First-principles data

formula  symmetry  method  remark  result
rhombohedral Ga₂B₃NP₄  R3m  MACE-MPA-0 (machine-learned potential)  doubtful: it relaxed to a cell whose proportions differ from the given one's by over 8%  volume of the conventional unit cell (hexagonal axes) 392.2 Å³; number of atoms in the cell 30; volume per atom 13.07 Å³
orthorhombic Y₂TiNiCu₂Al₃  Amm2  vdW-DF3-opt2  -  volume of the unit cell (18 atoms) 308.4 Å³
cubic Mo₇Ni  Im-3m  DFT-PBEsol  -  conventional cell volume 236.5 Å³; number of formula units Z 2
trigonal Co₇Ni₂  P-31m  DFT-r2SCAN  -  volume of the conventional unit cell (9 atoms) 96.06 Å³
tetragonal ScNbO₄ (scandium orthoniobate)  P-4m2  SevenNet-0 (machine-learned potential)  -  unit-cell volume (6 atoms) 64.42 Å³
Sr2Pd5AuGa2  P4mm  MACE-MPA-0 (machine-learned potential)  -  cell volume V 207.4 Å³; number of atoms in the cell 10
monoclinic CsRb₃Cu₂Sn₂  Pm  DFT-PBEsol  -  unit-cell volume 306.3 Å³; number of formula units Z 1
orthorhombic NbGa  Pnma  DFT-r2SCAN  -  cell volume (Z = 4) 132.3 Å³